Simulation summary

tetragonal ZnF2, temperature: 300 / PET-MAD / lattice thermal conductivity along the most conductive direction at 300 K from the Boltzmann transport equation with a machine-learned potential: 8.59 W m⁻¹ K⁻¹ / κ_L along the lowest-κ direction at 300 K (MLIP, BTE): 6.46 W m⁻¹ K⁻¹ / max-to-min anisotropy ratio of the phonon thermal conductivity at 300 K from BTE calculations with a machine-learned force field: 1.33 / direction-averaged LTC in the isotopically pure limit at 300 K (MLP-based phonon BTE): 7.24 W m⁻¹ K⁻¹ / average fractional linewidth Γ/ω at T = 300 K from the phonon BTE with an ML potential: 3.5 % / mean free path above which phonons carry half of the heat at 300 K (Boltzmann transport, machine-learned potential): 10.2 nm